Computed values

formula; space group; method; volume [Å³ per atom]
SrPdAl3; Cmcm; r2SCAN; 21